We ran r2SCAN on CoY₂Ge₄ (Amm2) and found that its Co-site V_zz is -1.63 ×10²¹ V/m², its η_Q(Co) is 0.82, its abs(C_Q) for Co is 16.6 MHz and its highest-frequency Co NQR line is 3.30 MHz.
When Ga₂AuIrCa (P4/nmm) is calculated with r2SCAN, the Ca-site V_zz is 1.36 ×10²¹ V/m², the η_Q(Ca) is 0.00, the abs(C_Q) for Ca is 1.34 MHz and the highest-frequency Ca NQR line is 0.288 MHz.
We ran r2SCAN on Fe₂MnB₄ (Immm) and found that its Mn-site V_zz is 1.97 ×10²¹ V/m², its η_Q(Mn) is 0.46, its abs(C_Q) for Mn is 15.8 MHz, its highest-frequency Mn NQR line is 4.55 MHz, its Fe-site V_zz is -3.32 ×10²¹ V/m² and its η_Q(Fe) is 0.46.
When MoSr₂O₄ (Pbca) is calculated with r²SCAN+U, the Sr-site V_zz is -5.33 ×10²¹ V/m², the η_Q(Sr) is 0.14, the abs(C_Q) for Sr is 39.3 MHz, the highest-frequency Sr NQR line is 6.54 MHz, the Mo-site V_zz is -9.01 ×10²¹ V/m² and the η_Q(Mo) is 0.19.
We ran r2SCAN on RhAlO₂ (P6₃/mmc) and found that its O-site V_zz is 5.25 ×10²¹ V/m², its η_Q(O) is 0.00, its abs(C_Q) for O is 3.25 MHz and its highest-frequency O NQR line is 0.974 MHz.
When MgRh4Zn2Sn (P4/mmm) is calculated with r2SCAN, the Sn-site V_zz is 1.39 ×10²¹ V/m² and the η_Q(Sn) is 0.00.
We ran r2SCAN on TbO₂H₂Cl (P2₁/m) and found that its Cl-site V_zz is -4.42 ×10²¹ V/m², its η_Q(Cl) is 0.54, its abs(C_Q) for Cl is 8.74 MHz and its highest-frequency Cl NQR line is 4.58 MHz.
When Ba₆Na₁₆N (Im3̄m) is calculated with r2SCAN, the Ba-site V_zz is -11.9 ×10²¹ V/m², the η_Q(Ba) is 0.00, the abs(C_Q) for Ba is 68.0 MHz, the highest-frequency Ba NQR line is 34.0 MHz and the N-site V_zz is 0.00 ×10²¹ V/m².
When GaCo₄Mn₂Ge (R3̄m) is calculated with r2SCAN, the Mn-site V_zz is 0.05 ×10²¹ V/m², the η_Q(Mn) is 0.00, the abs(C_Q) for Mn is 0.375 MHz, the highest-frequency Mn NQR line is 0.113 MHz, the Ga-site V_zz is 0.03 ×10²¹ V/m² and the Ge-site V_zz is -0.30 ×10²¹ V/m².
When NiY₂Se (Cmcm) is calculated with r2SCAN, the Ni-site V_zz is 2.70 ×10²¹ V/m², the η_Q(Ni) is 0.63, the abs(C_Q) for Ni is 10.6 MHz, the highest-frequency Ni NQR line is 5.64 MHz, the Se-site V_zz is 1.55 ×10²¹ V/m² and the η_Q(Se) is 0.24.
When Bi₂Y₂O₇ (Cm) is calculated with r2SCAN, the Y-site V_zz is 10.6 ×10²¹ V/m² and the η_Q(Y) is 0.85.
We ran r2SCAN on In₃CuPt₂Sc₃ (P6̄2m) and found that its Sc-site V_zz is 2.98 ×10²¹ V/m², its η_Q(Sc) is 0.15, its abs(C_Q) for Sc is 15.8 MHz, its highest-frequency Sc NQR line is 3.39 MHz, its Cu-site V_zz is 3.85 ×10²¹ V/m² and its η_Q(Cu) is 0.00.